compound  theory  remark  result
P4/mmm Sr2Nb5O9(001) on F-43m NbFeSb(100)  r²SCAN+rVV10 with HSE06 band edges  this method failed a lab check: a barrier's change between two metals on one substrate  electron barrier height 0.13 eV; hole barrier height 1.13 eV
In(101)/monolayer WSi2N4 contact  r²SCAN+rVV10 with HSE06 band edges  this method failed a lab check: a barrier's change between two contacts, against spectra  electron barrier height 0.772 eV; hole barrier height 1.922 eV
4H-SiC with an a-In0.7Ti0.3O1.2N0.3 overlayer  r²SCAN with hybrid band edges  a learned potential made the glass; this method failed a lab check: barrier for electrons  electron barrier height -1.691 eV
P4/mmm TiAl(101) on P21/c La2Si2O7(100)  r²SCAN+rVV10 with HSE06 band edges  this method failed a lab check: a barrier's change between two metals on one substrate  electron barrier height 2.84 eV; hole barrier height 4.10 eV
monolayer MoSSe (S side down) on ZrSiSe  r²SCAN+rVV10 with HSE06 band edges  this method failed a lab check: a barrier's change between two contacts, against spectra  electron barrier height 0.621 eV; hole barrier height 1.326 eV
Ni(100)/monolayer α-In2Se3 (octahedral In down) contact  r²SCAN+rVV10 with HSE06 band edges  the sheet didn't stay whole; this method failed a lab check: a barrier's change between two contacts, against spectra  electron barrier height 0.0342 eV; hole barrier height 1.50 eV
413 MAX phase AlTi4N3(0001) on a tetragonal La2O2Te(101) substrate  r²SCAN+rVV10 with HSE06 band edges  this method failed a lab check: a barrier's change between two metals on one substrate  electron barrier height 0.665 eV; hole barrier height 1.95 eV
trigonal Co2AlSi2(01-11) on a tetragonal BaWO4(001) substrate  r²SCAN+rVV10 with HSE06 band edges  this method failed a lab check: a barrier's change between two metals on one substrate  electron barrier height 0.95 eV; hole barrier height 5.27 eV
LaRh3/AlGaN2(10-10) stack  r²SCAN with HSE06 band edges  this method failed its lab check  electron barrier height 2.27 eV; hole barrier height 1.91 eV
D03 LaMg3(111) on a trigonal Pd3P2S8(0001) substrate  r²SCAN+rVV10 with HSE06 band edges  this method failed a lab check: a barrier's change between two metals on one substrate  electron barrier height 0.50 eV; hole barrier height 2.02 eV
rock-salt ErAs(100) on a hexagonal InGaO3(0001) substrate, lattice match 2  r²SCAN+rVV10 with HSE06 band edges  this method failed a lab check: a barrier's change between two metals on one substrate; 4f levels left out  electron barrier height -0.0144 eV; hole barrier height 3.31 eV
YAu on SiGe(001)  r²SCAN with HSE06 band edges  this method failed its lab check  electron barrier height 0.23 eV; hole barrier height 0.81 eV